Calculated properties

Crystal; Symmetry; Theory; Result
In₂Al₃AsBi₄; R3m; HISS; "volume of the conventional unit cell (hexagonal axes) 957.2 Å³; number of atoms in the cell 30"
tetragonal tin(II) oxide; -; optB88-vdW; "cell volume (4 atoms) 76.80 Å³; volume per atom 19.20 Å³"
Y2Pd6P3; P-62m; DFT-r2SCAN; cell volume V (11 atoms) 187.6 Å³
HgZn₄SeS₃Te; Pm; Stillinger-Weber (force field); "volume of the conventional unit cell 461.1 Å³; number of formula units Z 2"
lead zirconate titanate 50/50; Imm2; LAK; "unit cell volume 277.9 Å³; number of atoms in the cell 20"
BSb; P63mc; PET-OMAD-S (machine-learned potential); unit cell volume (Z = 2) 71.25 Å³
SrNbO₃; Imma; DFT-PBEsol; "unit cell volume 258.0 Å³; number of atoms in the cell 20; volume per atom 12.90 Å³"
Ag2GeS3; Imm2; DFT-PBEsol; unit-cell volume (Z = 2) 259.8 Å³
Tl₂Cu₂TiSe₄; C2/m; SevenNet-0 (machine-learned potential); "volume of the conventional unit cell 414.7 Å³; number of atoms in the cell 18; volume per atom 23.04 Å³"
wurtzite aluminum monophosphide; -; PET-OMAD-S (machine-learned potential); unit cell volume (Z = 2) 81.92 Å³
LaNi2AsN; Cmcm; DFT-r2SCAN; "unit cell volume (20 atoms) 291.4 Å³; volume per atom 14.57 Å³"
Al₆PAs₄Sb; P3m1; DFT-HSE06; unit cell volume (12 atoms) 282.1 Å³
Sn₂GeSi; P3m1; DFT-PBEsol; "cell volume 221.2 Å³; number of formula units Z 2; volume per atom 27.65 Å³"
Pd₂GeSi; Pmn2₁; PET-OMat-S (machine-learned potential); "volume of the unit cell 126.7 Å³; number of formula units Z 2"
HgZnSSe; P3m1; DFT (LDA); "cell volume V 185.4 Å³; number of formula units Z 2"
cubic iron monogermanide; -; DFT-PBEsol; "cell volume V 97.12 Å³; number of formula units Z 4"